Computed values

Calculations on CrMnAs (P-62m, #189) with r2SCAN meta-GGA yield an E_above_hull of 34 meV/atom, an atomisation energy per atom of 3.49 eV/atom, a Fermi-level density of states of 0.22 per eV per atom, a bare Sommerfeld coefficient of 1.56 mJ/(mol K²) and a density of 6.37 g/cm3.

Calculations on Cu2CdVS2Se2 (Fmm2, #42) (fixed Cu2CdSnS2Se2 cell) with PBEsol+DMFT yield an electronic specific-heat coefficient γ of 38.832 mJ/(mol K²).